Calculated properties

Within PBE+D3(BJ), monoclinic ordered MoS$_{1.5}$Se$_{0.5}$ in Cm is found to have a conventional cell volume (12 atoms) of 213.2 Å³.
θ-tantalum nitride was studied in GGA-PBEsol, where its unit cell volume equals 21.25 Å³ and its number of atoms in the cell equals 2.